Computed values

Sc2SnS (space group R3m, rhombohedral) by r2SCAN meta-GGA -> energy above hull 79 meV/atom, cohesive energy 4.92 eV/atom, states at Fermi level 0.56 per eV per atom, unenhanced Sommerfeld coefficient 5.32 mJ/(mol K²), density 4.82 g/cm³, formation energy with spin-orbit coupling -1.354 eV/atom
FeCo3 (space group Fm-3m, cubic) by r2SCAN meta-GGA -> vibrational entropy (50 K) 4.0 J/(mol K), vibrational entropy (100 K) 24.4 J/(mol K), vibrational entropy (200 K) 71.2 J/(mol K), vibrational entropy (298 K) 106.0 J/(mol K), vibrational entropy (600 K) 172.4 J/(mol K), vibrational entropy (1000 K) 222.4 J/(mol K)